First-principles data

crystal & space group & system & functional & remark & result \\
\hline
In2Mg2Sr & P4/nmm & - & r²SCAN & - & reflectance (450 nm) 58 %; reflectance (550 nm) 52 %; reflectance (633 nm) 59 %; reflectance (650 nm) 59 % \\
Ga3Ir2Y2 & C2/m & - & r²SCAN & - & mean Bader charge (Y) 1.70 e; mean Bader charge (Ir) -1.75 e; mean Bader charge (Ga) 0.04 e \\
Ge3SeTe2 & Immm & - & optB88-vdW & - & volume 27.0 Å³/atom \\
Cd4Te3S & Pmm2 & S on Cd's site, site 1a at 0 0 0 & r2SCAN+rVV10 with HSE06 band edges & further charges may be stable & emission width at 300 K (hole capture at charge -2) 0.27 eV \\